Calculated properties

Ba5P4 (Pnma)
functional: r2SCAN+rVV10
convex hull distance ΔE_hull: 0.0 meV/atom
E_coh: 4.10 eV per atom
mass per unit volume: 4.64 g/cc